TiWCoCu (Pmmm), +2% uniaxial deformation along [001], cell otherwise fixed by r²SCAN → electronic density of states near the Fermi level (within about 0.2 eV) 0.869 states/eV per atom, mean magnitude of the group velocity on the Fermi surface 3.858 10⁵ m/s
BaGe2F6(110) (C2/c), terminated by a half layer of F, with GeF beneath, from the bulk band edges by r²SCAN → conduction band minimum below the vacuum level 1.63 eV
Ti5Ga3Al (P63/mcm) by r²SCAN → Ti-3d N(EF) per eV per Ti atom 0.89, Ga-4s N(EF) per eV per Ga atom 0.017, Ga-4p N(EF) per eV per Ga atom 0.19, Al-3p N(EF) per eV per Al atom 0.23
Ba3Sc(CO3)F7 (Cmcm), (010) surface, ending in Sc over 4 F and 2 Ba by r²SCAN → ESS − EV (filled surface states) 1.13 eV, bulk CBM minus lowest unoccupied surface-state energy 0.44 eV, isotropic surface stress f (tensile positive) -0.1 N/m
BaAlSiH (P3m1), T/K = 300 by r²SCAN → lattice component of thermal conductivity (κl) 11 W m⁻¹ K⁻¹, isotopically pure lattice thermal conductivity 11 W m⁻¹ K⁻¹, lattice thermal conductivity κL for 100 nm grains 5.8 W m⁻¹ K⁻¹, phonon thermal diffusivity 7.9 mm²/s, isochoric heat capacity per unit volume 1.43 MJ/(m³ K), heat-capacity-weighted relative anharmonic linewidth (% of phonon frequency) 1.1
SrLa2HfO6 (R3) by r²SCAN → B0 111 GPa
glassy Hf0.33La0.3Al0.29Si0.08Ox by r²SCAN (remark: a learned potential made the glass) → low-frequency dielectric constant 16.922
3R-LiTiS2 by HSE → theoretical Eg 1.53 eV
ordered Bi2Se0.5Te2.5 (R-3m) by rVV10 → lowest Γ-point phonon frequency excluding acoustic modes (imaginary reported as negative) 17.55 cm-1
RuSi (Immm) by r²SCAN → EPC constant λ 0.30, partial λ of the lowest three phonon branches relative to λ_tot 49 %, Tc 0.00 K, anisotropic Tc 0.00 K, Sommerfeld constant γ including the electron-phonon factor (1 + λ) 2.2 mJ/(K² mol of formula units), total density of states at EF (spin up + spin down) 0.36 per eV per atom
C18H28CuF2N4O6 (P-1) by r2SCAN+rVV10 → energy above hull (E_hull) 168 meV/atom, cohesive energy (E_coh) 4.59 eV per atom, theoretical density 1.57 g cm⁻³
α-KHF2 (I4/mcm), F self-interstitial, growth conditions giving the lowest defect formation energy by r2SCAN with HSE06 band edges → E_f(q = +1, EF = E_VBM) 0.41 eV, E_f(q = 0, EF = E_VBM) 1.62 eV, E_f(q = -1, EF = E_VBM) 5.08 eV
Tl2Sn2S5 (C2/c), wavelength: 355, thickness: 2000, diameter: 80, bias: 5, gap: HSE06, bands: semilocal, electron mobility: 20, hole mobility: 1.5, permittivity: 10, shift: 1.25 by a device simulation on DFT inputs (remark: with an input set by hand) → electron mobility in the photodiode 20.0 cm2/V·s, mobility μp of holes in the photodiode material 1.5 cm2/V·s
LaY7O12 (C2/c) by r²SCAN → phonon free energy at 50 K 58 meV/atom, phonon free energy at 100 K 56 meV/atom, phonon free energy at 200 K 47 meV/atom, phonon free energy at 298 K 30 meV/atom, phonon free energy at 600 K -61 meV/atom, phonon free energy at 1000 K -239 meV/atom
CaMg2(SO4)3 (P63/m), electron carriers by HSE06 with spin–orbit coupling → Seebeck coefficient S at T = 600 K and doping concentration 1e+18 cm⁻³ -524 μV/K, Seebeck coefficient S at T = 600 K and doping concentration 1e+19 cm⁻³ -327 μV/K, Seebeck coefficient S at T = 600 K and doping concentration 1e+20 cm⁻³ -148 μV/K, Seebeck coefficient S at T = 600 K and doping concentration 1e+21 cm⁻³ -31 μV/K
C3H9ClN4O7 (P-1) by r2SCAN+rVV10 → modulus of rigidity (G) 8.1 GPa, Young modulus 21.2 GPa, Poisson's coefficient ν 0.30, theoretical density 1.80 g cm⁻³, bulk modulus 17.0 GPa, elastic anisotropy index Aᵁ 1.8
rhodium(110) on boron subphosphide (01-12) by r2SCAN+rVV10 (remark: this method failed a lab check: work of separation) → interface separation energy 3.86 J/m2
PrAu3Al7 (R-3c) by r²SCAN → ε2 at 0.5 eV excluding the intraband (Drude) term 22, ε2 at 0.75 eV excluding the intraband (Drude) term 19, ε2 at 1 eV excluding the intraband (Drude) term 29, ε2 at 1.25 eV excluding the intraband (Drude) term 32, ε2 at 1.5 eV excluding the intraband (Drude) term 30, ε2 at 2 eV excluding the intraband (Drude) term 31
CdSeTe (Te fraction 0.8125)/MgSTe (Te fraction 0.9375) on a (110) MgS0.0625Te0.9375 substrate by HSE06 with spin–orbit coupling → conduction-band edge of MgS0.0625Te0.9375 above that of CdSe0.1875Te0.8125 1.063 eV, valence-band edge of CdSe0.1875Te0.8125 above that of MgS0.0625Te0.9375 0.666 eV, theoretical energy gap of CdSe0.1875Te0.8125 1.173 eV, theoretical energy gap of MgS0.0625Te0.9375 2.902 eV
Cs3SmP2S8 (P21/c) by r2SCAN+rVV10 → energy separation ΔE to the next valence band 0.00 eV
ThBC (P4122) by r²SCAN → ρλ product along the least favorable axis 27.3 ×10⁻¹⁶ Ω m²
LaPd4Al8 (I4/mmm) by r²SCAN → reflectance at a wavelength of 450 nm 51 %, reflectance at a wavelength of 550 nm 54 %, reflectance at a wavelength of 633 nm 57 %, reflectance at a wavelength of 650 nm 57 %
KZnSb (P63/mmc) by r2SCAN+rVV10 → enthalpy of formation -0.50 eV per atom
distrontium germanide (001) on Sr2Sn(001) by r2SCAN+rVV10 → interface separation energy 1.31 J/m2, shortest interatomic distance across the interface 3.18 Å, interface dipole -0.207 eV
TaNbRu3 (Cmmm) by GGA-PBEsol → V/N 15.3 A^3/atom
Co4MnS8 (C2/m) by r²SCAN → maximum local magnetic moment 3.46 Bohr magnetons, μ0M 0.19 T, abs((N_↑ − N_↓)/(N_↑ + N_↓)) at EF 26 %, energy gain of the FM state over the most stable alternative spin configuration 17 meV per magnetic atom
Sn2GeC (C2/m) by r²SCAN → V/N 21.9 A^3/atom
Ru2Ge3 (P-4c2) by r²SCAN → mean Bader atomic volume of ruthenium 16.3 Å3, mean Bader atomic volume of germanium 14.6 Å3
BaBAsO5 (P3121) by r²SCAN → C11 135 GPa, C12 56.5 GPa, C13 38.6 GPa, C33 229 GPa, C44 35.8 GPa, C14 -0.7 GPa
Ca2ScPuO6 (P21/c) by HSE → theoretical minimum direct band gap 3.12 eV
LiPa3O8 (P-6) by r²SCAN → enthalpy of formation -3.65 eV per atom
Ni2ZnGa (P4/mmm) by r²SCAN → density of states at the Fermi energy 0.65 per eV per atom